Computed values

CsRb3Cd2Pb2 [Pm]
functional: r²SCAN
hole mass (at 12° from [10−1]): 0.82 m_e
hole mass (along b): 2.0 m_e
hole mass (at 14° from [101]): 4.1 m_e

DyTi2Ga4 [I4/mmm]
functional: r²SCAN
net moment: 0.96 μB per atom